LaCoNiP2 in I-4m2, +1% biaxial strain in the (001) plane by PBEsol+DMFT => coefficient of the T-linear term in the electronic heat capacity 20.715 mJ/(mol K²)
Mn2AlSi in I4/mmm, tetragonal by r2SCAN meta-GGA => energy above the convex hull 33 meV atom⁻¹, crystal binding energy relative to isolated atoms 3.99 eV atom⁻¹, density of states at the Fermi level 0.62 per eV per atom, bare electronic specific heat coefficient γ 5.84 mJ/(mol K²), calculated density 5.32 g cm⁻³
zinc-blende ZnSe in F-43m by r2SCAN meta-GGA => heat capacity Cv at 50 K 16.4 J/(mol K), heat capacity Cv at 100 K 33.2 J/(mol K), heat capacity Cv at 200 K 44.4 J/(mol K), heat capacity Cv at 298 K 47.4 J/(mol K), heat capacity Cv at 600 K 49.2 J/(mol K), heat capacity Cv at 1000 K 49.6 J/(mol K); vs measured: heat capacity = 49 J/(mol K) (300 K)
Ti5Ge2Sb in I4/mcm, tetragonal by r2SCAN meta-GGA => energy above the convex hull 26 meV atom⁻¹, crystal binding energy relative to isolated atoms 4.89 eV atom⁻¹, density of states at the Fermi level 0.93 per eV per atom, bare electronic specific heat coefficient γ 17.52 mJ/(mol K²), calculated density 6.22 g cm⁻³, formation energy per atom including spin-orbit coupling -0.677 eV atom⁻¹
ZrTaIr6 in P4/mmm by r2SCAN meta-GGA => energy above the convex hull 0.0 meV atom⁻¹, crystal binding energy relative to isolated atoms 7.84 eV atom⁻¹, density of states at the Fermi level 0.44 per eV per atom, bare electronic specific heat coefficient γ 8.32 mJ/(mol K²), calculated density 19.56 g cm⁻³, formation energy per atom including spin-orbit coupling -0.779 eV atom⁻¹
CoPd4Al5 in P4/mmm, tetragonal by r2SCAN meta-GGA => energy above the convex hull 38 meV atom⁻¹, crystal binding energy relative to isolated atoms 4.72 eV atom⁻¹, density of states at the Fermi level 0.30 per eV per atom, bare electronic specific heat coefficient γ 7.0 mJ/(mol K²), calculated density 7.52 g cm⁻³
Nd2CuO4 in I4/mmm, tetragonal by PBEsol+DMFT => coefficient of the T-linear term in the electronic heat capacity 3.010 mJ/(mol K²)
Rb2Bi2(SeO3)3F2 in Cm, monoclinic by r2SCAN meta-GGA => heat capacity Cv at 50 K 121 J/(mol K), heat capacity Cv at 100 K 221 J/(mol K), heat capacity Cv at 200 K 320 J/(mol K), heat capacity Cv at 298 K 369 J/(mol K), heat capacity Cv at 600 K 423 J/(mol K), heat capacity Cv at 1000 K 439 J/(mol K)
Ba5Pb4SbO15 in C2/m, monoclinic by r2SCAN meta-GGA => energy above the convex hull 1 meV atom⁻¹, crystal binding energy relative to isolated atoms 4.69 eV atom⁻¹, density of states at the Fermi level 0.05 per eV per atom, bare electronic specific heat coefficient γ 3.0 mJ/(mol K²), calculated density 7.97 g cm⁻³, formation energy per atom including spin-orbit coupling -1.983 eV atom⁻¹
PtCuGa in C2/m, monoclinic by r2SCAN meta-GGA => energy above the convex hull 102 meV atom⁻¹, crystal binding energy relative to isolated atoms 4.51 eV atom⁻¹, density of states at the Fermi level 0.27 per eV per atom, bare electronic specific heat coefficient γ 1.92 mJ/(mol K²), calculated density 13.02 g cm⁻³, formation energy per atom including spin-orbit coupling -0.348 eV atom⁻¹
SrPd6Sb4 in P-6m2, hexagonal by r2SCAN meta-GGA => energy above the convex hull 39 meV atom⁻¹, crystal binding energy relative to isolated atoms 3.91 eV atom⁻¹, density of states at the Fermi level 0.40 per eV per atom, bare electronic specific heat coefficient γ 10.3 mJ/(mol K²), calculated density 9.20 g cm⁻³, formation energy per atom including spin-orbit coupling -0.574 eV atom⁻¹
WOI2 in Pmmn, orthorhombic by PET-MAD, harmonic, on a structure that the potential relaxed and DFT didn't => upper edge divided by lower edge of the lowest-frequency gap in the phonon spectrum computed with a machine-learning force field (1 without a gap) 1.08, vibrational zero-point energy calculated with a machine learning force field 34.5 meV atom⁻¹, vibrational entropy at 298 K by a learned potential 153.6 J/(mol K)
AgCuSe in C2/m, monoclinic by r2SCAN meta-GGA => energy above the convex hull 8 meV atom⁻¹, crystal binding energy relative to isolated atoms 3.24 eV atom⁻¹, density of states at the Fermi level 0.05 per eV per atom, bare electronic specific heat coefficient γ 0.33 mJ/(mol K²), calculated density 6.93 g cm⁻³; vs measured: AgCuSe (eucairite): density = 7.7 g/cm³
SrAgAs in P63/mmc, hexagonal by r2SCAN meta-GGA => heat capacity Cv at 50 K 36.6 J/(mol K), heat capacity Cv at 100 K 59.7 J/(mol K), heat capacity Cv at 200 K 70.5 J/(mol K), heat capacity Cv at 298 K 72.6 J/(mol K), heat capacity Cv at 600 K 74.4 J/(mol K), heat capacity Cv at 1000 K 74.7 J/(mol K)
Ni5Ge in Cmmm, orthorhombic, (010) slab, 10.4 Å thin film by PBEsol+DMFT => coefficient of the T-linear term in the electronic heat capacity 55.296 mJ/(mol K²)
Sr3Mg2Al7 in R-3m by r2SCAN meta-GGA => energy above the convex hull 13 meV atom⁻¹, crystal binding energy relative to isolated atoms 3.06 eV atom⁻¹, density of states at the Fermi level 0.40 per eV per atom, bare electronic specific heat coefficient γ 11.4 mJ/(mol K²), calculated density 3.00 g cm⁻³
HoNi2Ge2 in I4/mmm, tetragonal by r2SCAN meta-GGA => energy above the convex hull 0.0 meV atom⁻¹, density of states at the Fermi level 0.60 per eV per atom, bare electronic specific heat coefficient γ 7.10 mJ/(mol K²), calculated density 9.04 g cm⁻³
BaAg4In4 in P42/nmc by r2SCAN meta-GGA => energy above the convex hull 60 meV atom⁻¹, crystal binding energy relative to isolated atoms 2.79 eV atom⁻¹, density of states at the Fermi level 0.41 per eV per atom, bare electronic specific heat coefficient γ 8.64 mJ/(mol K²), calculated density 7.72 g cm⁻³
V12FeSi3 in Pmmm, orthorhombic by r2SCAN meta-GGA => energy above the convex hull 3 meV atom⁻¹, crystal binding energy relative to isolated atoms 5.07 eV atom⁻¹, density of states at the Fermi level 0.91 per eV per atom, bare electronic specific heat coefficient γ 34.2 mJ/(mol K²), calculated density 6.15 g cm⁻³
LaMg3Zn2 in C2/m, monoclinic by r2SCAN meta-GGA => energy above the convex hull 31 meV atom⁻¹, crystal binding energy relative to isolated atoms 2.21 eV atom⁻¹, density of states at the Fermi level 0.62 per eV per atom, bare electronic specific heat coefficient γ 8.82 mJ/(mol K²), calculated density 4.13 g cm⁻³
PtAg5 in Cm, monoclinic by r2SCAN meta-GGA => energy above the convex hull 18 meV atom⁻¹, crystal binding energy relative to isolated atoms 3.35 eV atom⁻¹, density of states at the Fermi level 0.31 per eV per atom, bare electronic specific heat coefficient γ 4.32 mJ/(mol K²), calculated density 12.06 g cm⁻³, formation energy per atom including spin-orbit coupling -0.005 eV atom⁻¹
Ti2NbCN2 in I4mm, tetragonal by PBEsol+DMFT => coefficient of the T-linear term in the electronic heat capacity 5.106 mJ/(mol K²)
Ni3Pd2Al in C2/m, monoclinic by PBEsol+DMFT => coefficient of the T-linear term in the electronic heat capacity 28.158 mJ/(mol K²)
Hf4CoMg in P4/mmm by PBEsol+DMFT => coefficient of the T-linear term in the electronic heat capacity 16.062 mJ/(mol K²)